Computed values

formula	symmetry	method	lowest q = 0 optical phonon frequency ν_opt (minus sign if imaginary) [cm^-1]	average lattice thermal conductivity at 300 K [W m-1 K-1]	average lattice thermal conductivity of the isotopically pure crystal at 300 K [W m-1 K-1]
orthorhombic As1 B5 N3 P1	Imm2	DFT (PBEsol)	157.7	88.57	93.08